Simulation summary

Ag1 Br5 Mg1 Na2 (space group Cmc21) by r2SCAN+rVV10 => energy above hull (E_hull) 50 meV atom⁻¹, cohesive energy per atom 3.05 eV per atom, crystal density 4.02 g/cm^3